We ran r²SCAN on a (10-1) slab of monoclinic MgRhSn<sub>2</sub> intermetallic (P2<sub>1</sub>/c) and found that its E<sub>vac</sub> − E<sub>F</sub> is 4.13 eV.

We ran r²SCAN+D3(BJ) on scheelite ScVO<sub>4</sub> and found that its lowest Γ-point phonon frequency excluding acoustic modes (imaginary reported as negative) is 184.8 cm-1, its average electronic part of the relative permittivity is 5.550, its n<sub>∞</sub> (orientational average) is 2.356 and its extraordinary minus ordinary refractive index is -0.162.

We ran r²SCAN+rVV10 with HSE06 band edges on the S self-interstitial in triclinic ordered Sb<sub>2</sub>Se<sub>0.75</sub>S<sub>2.25</sub> (P-1) (remark: further charges may be stable) and found that its zero-phonon transition energy for electron capture by the q = +4 defect is 1.22 eV, its reorganisation energy λ for electron capture by a centre of charge +4 is 0.32 eV, its mean energy of the phonons coupled to electron capture by a center of charge +4 is 27 meV, its lower bound on the electron–phonon coupling strength (Huang–Rhys S) for electron capture at defect charge +4 is 11.7, its classical ΔE<sub>b</sub> for nonradiative electron capture at charge +4 is 0.64 eV and its luminescence band maximum for radiative capture of an electron by the defect with charge +4 is 0.90 eV.

When monoclinic ordered Cs<sub>1.5</sub>Rb<sub>0.5</sub>AuAs (Pm) is calculated with GGA-PBEsol (remark: without LO-TO splitting), the highest phonon wavenumber at q = 0 (without LO–TO splitting) is 207 cm-1.

When hexagonal cesium europium sulfide (CsEuS<sub>2</sub>) (P6<sub>3</sub>/mmc) is calculated with r²SCAN+rVV10, the single-crystal elastic constant C11 is 66.3 GPa, the single-crystal elastic constant C12 is 24.6 GPa, the single-crystal elastic constant C13 is 25.6 GPa, the single-crystal elastic constant C33 is 73.4 GPa and the single-crystal elastic constant C44 is 21.5 GPa.

We ran GGA-PBEsol on tetragonal rubidium palladium fluoride (Rb<sub>2</sub>PdF<sub>5</sub>) (P4/mmm) (+2.4% biaxial strain in the (100) plane, other dimensions held) (remark: without LO-TO splitting) and found that its highest phonon wavenumber at q = 0 (without LO–TO splitting) is 537 cm-1.

We ran r²SCAN on tetragonal Nb<sub>2</sub>PtBe<sub>2</sub> intermetallic (P4/mbm) and found that its average interband ε₂ between 800 and 2500 nm is 37.

When monoclinic ordered Sn<sub>2</sub>ZnS<sub>1.5</sub>Se<sub>1.5</sub> (C2/m) (at 1.5 GPa) is calculated with SOGGA, the average DOS within approximately ±0.4 eV of the Fermi level is 0.152 states/eV per atom.